At the RPBE level, CoPd3Fe2 in Amm2, orthorhombic (remark: another spin order may be lower) shows a magnetic moment per formula unit of 8.57 μB. At the DFT-r2SCAN level, YIrGe2 in Immm shows a magnetic moment per formula unit of 0.00 μB. At the HSE12s level, CaCo2O6 in P-31m, trigonal shows a magnetic moment per formula unit of 4.00 μB. At the DFT-r2SCAN level, Ba2HfSbO6 in R3m shows a magnetic moment per formula unit of 0.00 μB.